DFT results

formula & space group & theory & lattice constant a [Å] \\
\hline
SnS2 & Fd-3m & HSE & 10.42 \\